First-principles data

YScZn4 (Immm)
functional: r2SCAN meta-GGA
interband ε2 (3 eV): 8.0
interband ε2 (5 eV): 9.8